r²SCAN+rVV10 predicts that MgAl2Se4 (I-4) has a distance between the nearest aluminum and selenium atoms of 2.39 Å and a distance between the nearest magnesium and selenium atoms of 2.57 Å. DFT-r2SCAN predicts that LaBiAl2O6 (Imm2) has a m*_DOS (electrons) of 0.63 mₑ, an effective density of states at the conduction band edge at room temperature of 1.3e+19 cm^-3, an energy distance from the lowest conduction band to the next of 1.16 eV, a hole effective mass of 1.7 mₑ, a m*_DOS,h of 4.5 mₑ and a 300 K effective density of valence-band states NV of 2.4e+20 cm^-3. r²SCAN+rVV10 predicts that Y5Sb4Se (I4/mmm) has an intraband plasma frequency of 3.05 eV, an rms band velocity at the Fermi level of 6.88 ×10⁵ m/s, a ρλ of 37.2 ×10⁻¹⁶ Ω m², a smallest principal plasma frequency of 2.68 eV, a largest intraband plasma frequency of 3.21 eV and a resistivity scaling figure of merit ρλ for the best axis of 33.5 ×10⁻¹⁶ Ω m². DFT-r2SCAN predicts that HfAuSi (Pnma) has an intraband plasma frequency of 3.21 eV, an rms band velocity at the Fermi level of 4.20 ×10⁵ m/s, a ρλ of 20.7 ×10⁻¹⁶ Ω m², a smallest principal plasma frequency of 2.89 eV, a largest intraband plasma frequency of 3.76 eV and a resistivity scaling figure of merit ρλ for the best axis of 15.4 ×10⁻¹⁶ Ω m². DFT-r2SCAN gives Y3RhO6 (R-3) an elastic constant C11 of 268 GPa, an elastic constant C12 of 122 GPa, an elastic constant C13 of 133 GPa, an elastic constant C33 of 148 GPa, an elastic constant C44 of 58.0 GPa and an elastic constant C14 of 1.0 GPa. r²SCAN+rVV10 predicts that La4C2Cl5 (Immm) has an average Bader volume per La atom of 22.3 Å3, an average Bader volume per C atom of 15.3 Å3 and an average Bader volume per Cl atom of 29.8 Å3. r²SCAN+rVV10 predicts that amorphous Hf0.63Zr0.37O2 (remark: a learned potential made the glass) has a Cahill minimum lattice thermal conductivity at room temperature of 0.98 W/(m K), a high-T Cahill-Watson-Pohl minimum thermal conductivity of 1.1 W/(m K), a longitudinal wave velocity of 5.24 km/s and a shear sound velocity of 2.70 km/s. DFT-r2SCAN predicts that CrVO4-type GaPO4 (Cmcm) has a ρ of 4.43 g/cm³, an energy relative to the most stable decomposition products of 29 meV atom⁻¹ and an atomization energy per atom of 5.21 eV atom⁻¹. Experiment gives GaPO4 (α-quartz homeotype, P3121) a density of 3.57 g/cm³ (single crystal, 298 K). DFT-r2SCAN gives AuP2O6 (C2/c) a Vzz(P) of -6.93 ×10²¹ V/m² and a P-site field-gradient asymmetry parameter of 0.67. rev-vdW-DF2 predicts that MnC18N5H16O4 (P-1) (+4.5% strain applied along the [001] axis) has a largest on-site spin moment of 3.490 Bohr magnetons. HSE06+D3(BJ) gives skippenite (Bi2Se2Te) (R-3m) ((0001) biaxial strain, ε = -0.75%) a lowest Γ-point phonon frequency excluding acoustic modes (imaginary reported as negative) of 46.59 cm^-1. r²SCAN with HSE06 band edges predicts that a La-on-Sr substitution in Sr2CaMoO6 (P21/c) (remark: further charges may be stable; Its formation energy is below zero at every Fermi level, so either the crystal takes up this defect in bulk, or a competing phase that would limit it isn't listed) has a N_unpaired (q = +1) of 0.00 and a N_unpaired (q = 0) of 1.